Calculated properties

[DFT-r2SCAN] nickel diphosphide (space group R-3): total spin moment per formula unit = 0.00 μB
[DFT-r2SCAN] MgNb2Si (space group Cmcm): total spin moment per formula unit = 0.00 μB
[DFT-r2SCAN] Ti3V3BP2 (space group P-62m): total spin moment per formula unit = 2.53 μB
[DFT-r2SCAN] Bi2ThO4F2 (space group I4/mmm): total spin moment per formula unit = 0.00 μB
[DFT-r2SCAN] BaNpVO6 (space group P312): total spin moment per formula unit = 2.00 μB
[r²SCANh] FeMoO3 (space group R-3): total spin moment per formula unit = 0.00 μB
[DFT-PBEsol] TiBiFeRuO6 (space group R3) (remark: another spin order may be lower): total spin moment per formula unit = 5.00 μB
[PBE+U] Ba4CoMoO8 (space group Cmmm): total spin moment per formula unit = 0.00 μB
[LAK] V5Ge3 (space group I4/mcm) (remark: in its own antiferromagnetic order): total spin moment per formula unit = 0.00 μB
[PBEsol+U] Ba3CaMn4O12 (space group P-3m1) (remark: not the ground state): total spin moment per formula unit = 12.0 μB
[r²SCAN+rVV10] CaAu2O2 (space group I4_1/amd): total spin moment per formula unit = 0.00 μB
[DFT-PBEsol] Pd5Mn2Sb (space group I4/mmm): total spin moment per formula unit = 0.00 μB